According to r2SCAN+rVV10, strontium yttrium ruthenate (P21/c, monoclinic) has a density of 5.65 g/cm³ and a cohesive energy of 5.99 eV/atom.
At the r2SCAN+rVV10 level, AuAlS2 (I-42d) shows a density of 5.81 g/cm³ and a cohesive energy of 4.12 eV/atom.
According to DFT-PBEsol, LiCaGa (Pnma) has a density of 2.94 g/cm³ and a states at Fermi level of 0.56 per eV per atom.
According to r2SCAN+rVV10, PdGa2Cl6 (Fm-3m) has a density of 3.58 g/cm³, an energy above competing phases of 504 meV/atom and a cohesive energy of 2.75 eV/atom.
In the lab, CuBr (γ, F-43m) shows a density of 5.26 g/cm³ (X-ray density). At the r2SCAN+D4 level, copper(I) bromide (P-43m, cubic) shows a density of 5.86 g/cm³.
At the DFT-r2SCAN level, uranium manganese phosphide (UMn2P2) (Pnma, orthorhombic) shows a density of 7.82 g/cm³, an energy above competing phases of 64 meV/atom, a cohesive energy of 4.54 eV/atom and a states at Fermi level of 0.45 per eV per atom.
At the DFT-r2SCAN level, lead zirconium sulfide (PbZrS3) (Pnma, orthorhombic) shows a density of 5.32 g/cm³, an energy above competing phases of -17 meV/atom and a cohesive energy of 4.83 eV/atom.
According to DFT-r2SCAN, barium tantalum oxide (Ba4Ta2O9) (P321, trigonal) has a density of 6.98 g/cm³ and a cohesive energy of 6.52 eV/atom.